Calculated properties

TiLa$_{3}$As$_{5}$ (space group P6$_{3}$/mcm); r2SCAN; net magnetic moment: 0.00 μB per atom
Bi$_{2}$SSe$_{2}$ (space group R-3m); PBE+D3; calculated band gap: 0.16 eV
Fe$_{2}$Mg$_{2}$O$_{5}$ (space group Cmcm); r2SCAN+rVV10; formation energy: -2.24 eV per atom
tetragonal yttrium fluorosulfide; PBE; density: 4.72 g/cm³; energy above competing phases: 3 meV/atom; cohesive energy: 5.81 eV/atom [observed: density = 4.79 g/cm³ (tetragonal PbFCl type, X-ray density)]
MoNaK$_{2}$F$_{6}$ (space group I4/m); PBE; density: 3.22 g/cm³; energy above competing phases: 0 meV/atom; cohesive energy: 4.24 eV/atom [observed: MoNaK2F6 (elpasolite, Fm-3m): density = 3.2 g/cm³ (powder)]
cubic potassium borohydride (space group F-43m), (110) surface plane, slab thickness = 11.9 Å; r2SCAN; surface electron affinity: 0.71 eV
AlY$_{2}$ScN$_{4}$ (space group Cmmm), in the ScIn$_{2}$AlN$_{4}$ lattice; PBE0; calculated smallest direct gap: 1.881 eV
Ag$_{3}$Au (space group P6$_{3}$/mmc), (0001) surface plane, slab thickness = 7.2 Å; PBE; surface energy: 0.74 J/m²